1. BiIn3S6 (space group P21/m, #11): r2SCAN volume of the conventional unit cell (20 atoms) 481.1 Å³, volume per atom 24.06 Å³
2. RhCo3 (space group P-6m2, #187): SevenNet-0 (machine-learned potential) volume of the conventional unit cell (4 atoms) 46.99 Å³
3. ZrNbVN3 (space group P6322, #182): r2SCAN volume of the conventional unit cell 130.5 Å³, number of atoms in the cell 12
4. BaCu2O4 (space group Cmmm): r2SCAN volume of the conventional unit cell 219.1 Å³, number of formula units Z 2, volume per atom 15.65 Å³
5. Y6Cu2Ag (space group Immm): r2SCAN volume of the conventional unit cell 930.6 Å³, number of atoms in the cell 36, volume per atom 25.85 Å³
6. YScTe3 (space group Cmcm, #63): r2SCAN+rVV10 volume of the conventional unit cell 586.2 Å³, number of formula units Z 4
7. Na2OH6F6 (space group P21/c): r2SCAN+rVV10 volume of the conventional unit cell (60 atoms) 578.4 Å³, volume per atom 9.640 Å³
8. C5H5NO3S (space group P21/c, #14): r2SCAN+D3(BJ) volume of the conventional unit cell (60 atoms) 570.5 Å³
9. SrCaAs2P4 (space group P1, #1): HSE06 volume of the conventional unit cell 180.2 Å³, number of formula units Z 1
10. Ta3V (space group Fm-3m): PBE volume of the conventional unit cell 274.8 Å³, number of formula units Z 4
11. TaMo5 (space group C2/m): r2SCAN+SOC volume of the conventional unit cell 191.6 Å³, number of atoms in the cell 12
12. RbCaAg2Te4 (space group I4mm, #107): r2SCAN+rVV10 volume of the conventional unit cell 472.5 Å³, number of atoms in the cell 16
13. Ba4CaCu2Cr4F28 (space group C2, #5): r2SCAN+U volume of the conventional unit cell 1075 Å³, number of formula units Z 2
14. Sr2CaBN3 (space group P4/mmm, #123): vdW-DF3-opt2 volume of the conventional unit cell (7 atoms) 114.2 Å³, volume per atom 16.31 Å³
15. Pb2HfTiO6 (space group Pmm2, #25): MACE-MPA-0 (machine-learned potential) volume of the conventional unit cell 139.7 Å³, number of formula units Z 1, volume per atom 13.97 Å³
16. HfNb3S8 (space group I-42m, #121): GFN1-xTB (tight binding) volume of the conventional unit cell (24 atoms) 443.3 Å³
17. K4P21I (space group Cmcm): r2SCAN+rVV10 volume of the conventional unit cell (104 atoms) 2714 Å³
18. Ba5Sn2Sb6 (space group Pbam, #55): r2SCAN+rVV10 volume of the conventional unit cell (Z = 2) 1001 Å³, volume per atom 38.49 Å³
19. ZnSiO3 (space group R32): WC volume of the conventional unit cell (hexagonal axes) 268.6 Å³, number of formula units Z 6
20. ZrWSi (space group P-62m, #189): MACE-MPA-0 (machine-learned potential) volume of the conventional unit cell 150.6 Å³, number of atoms in the cell 9
21. RbAgC2 (space group P4/mmm): PBEsol volume of the conventional unit cell 104.6 Å³, number of atoms in the cell 4
22. CuAl2SiTe6 (space group I-4, #82): r2SCAN+rVV10 volume of the conventional unit cell (Z = 8) 2370 Å³, volume per atom 29.62 Å³
23. Ni2HfO4 (space group P1, #1): r2SCAN+U volume of the conventional unit cell 226.6 Å³, number of formula units Z 3
24. Ru (space group Fm-3m, #225): LDA volume of the conventional unit cell (4 atoms) 52.75 Å³